GGA-PBEsol run on Co6FeGa4Mn [Cmmm, no. 65], 1/1 superlattice finished: mean Fe–neighbor distance (14 nearest neighbors) = 2.609 Å